We ran r²SCAN + spin-orbit coupling on NbNiZn$_{2}$ intermetallic [I4/mmm, No. 139] and found that its spin magnetisation is 0.13 T.
We ran r²SCAN + spin-orbit coupling on magnesium chromium oxide (MgCrO$_{3}$) [P-1, No. 2] and found that its spin magnetisation is 0.48 T.
We ran r²SCAN + spin-orbit coupling on ZrMnPd14 [P4/mmm] and found that its spin magnetisation is 0.27 T.
When zinc chromium oxide (Zn$_{2}$Cr$_{3}$O$_{8}$) [P-1, No. 2] is calculated with r²SCAN + spin-orbit coupling, the spin magnetisation is 0.51 T.
We ran r²SCAN + spin-orbit coupling on In$_{2}$Ir$_{2}$Co$_{2}$MnTi [P-4m2, No. 115] and found that its spin magnetisation is 0.54 T.
We ran r²SCAN + spin-orbit coupling on AlGaPd$_{2}$Co$_{2}$Mn$_{2}$ [P-4m2, No. 115] and found that its spin magnetisation is 1.12 T.
We ran r²SCAN + spin-orbit coupling on TiCr$_{2}$Ni$_{9}$ intermetallic [P4/mmm, No. 123] and found that its spin magnetisation is 0.39 T.
We ran r²SCAN + spin-orbit coupling on Sc$_{4}$FeAu$_{3}$ intermetallic [P4/mmm, No. 123] and found that its spin magnetisation is 0.09 T.
When Ni$_{5}$PdGa$_{2}$ intermetallic [Pbam, No. 55] is calculated with r²SCAN + spin-orbit coupling, the spin magnetisation is 0.24 T.
When KCu3O2(AsO4)2 [C2/m] is calculated with r²SCAN + spin-orbit coupling, the spin magnetisation is 0.11 T.
When C$_{20}$H$_{22}$MnN$_{12}$O$_{4}$ [P-1, No. 2] is calculated with r²SCAN + spin-orbit coupling, the spin magnetisation is 0.11 T.
When FePdAgAu [P4mm] is calculated with r²SCAN + spin-orbit coupling, the spin magnetisation is 0.65 T.
We ran r²SCAN + spin-orbit coupling on FeNi$_{6}$Zn$_{2}$ intermetallic [P-62m, No. 189] and found that its spin magnetisation is 0.62 T.
We ran r²SCAN + spin-orbit coupling on TiFeRhPt intermetallic [I-4m2, No. 119] and found that its spin magnetisation is 0.63 T.
We ran r²SCAN + spin-orbit coupling on Fe$_{4}$Rh$_{5}$Pd$_{2}$ intermetallic [C2/m, No. 12] and found that its spin magnetisation is 1.47 T.
We ran r²SCAN + spin-orbit coupling on niobium iron boride (Nb$_{2}$Fe$_{21}$B$_{6}$) [Fm-3m, No. 225] and found that its spin magnetisation is 1.77 T.
When Sc$_{2}$Mn$_{3}$Co intermetallic [Cmcm, No. 63] is calculated with r²SCAN + spin-orbit coupling, the spin magnetisation is 0.30 T.
We ran r²SCAN + spin-orbit coupling on V$_{2}$WCo$_{9}$ intermetallic [R3m, No. 160] and found that its spin magnetisation is 0.42 T.
When MnCu$_{5}$ intermetallic [C2/m, No. 12] is calculated with r²SCAN + spin-orbit coupling, the spin magnetisation is 0.66 T.
When Ca$_{3}$Ni$_{8}$Pd intermetallic [R-3m, No. 166] is calculated with r²SCAN + spin-orbit coupling, the spin magnetisation is 0.21 T.
We ran r²SCAN + spin-orbit coupling on ScNi$_{2}$Ir intermetallic [P4/mmm, No. 123] and found that its spin magnetisation is 0.20 T.
We ran r²SCAN + spin-orbit coupling on Fe$_{2}$LaGeSi [I4mm, No. 107] and found that its spin magnetisation is 0.69 T.
We ran r²SCAN + spin-orbit coupling on MoFeRhPt [I-4m2] and found that its spin magnetisation is 0.51 T.
When Co$_{6}$MgAsP$_{3}$ [Amm2, No. 38] is calculated with r²SCAN + spin-orbit coupling, the spin magnetisation is 0.21 T.